rhombohedral Zn2SnSiO6 (space group R3) by HSE06 → cell volume (hexagonal axes) 304.8 Å³, number of formula units Z 3
tetragonal Lu2Ni3MnGe4 (space group P-4m2) by r²SCAN (remark: doubtful) → cell volume 157.8 Å³, number of formula units Z 1
orthorhombic LiCNS (space group Pnma) by PET-OMat-S (machine-learned potential) → cell volume (Z = 4) 250.2 Å³, volume per atom 15.64 Å³
monoclinic As3Sb (space group Pm) by PBE+D3(BJ) → cell volume (4 atoms) 93.39 Å³